DFT (r2SCAN) gives Ba2Nb2O7 [Cmc21] an electron effective mass m* of 1.70 m₀.

DFT (r2SCAN) predicts that RhKRb2H6 [Fm-3m, no. 225] has an electron effective mass m* of 0.64 m₀.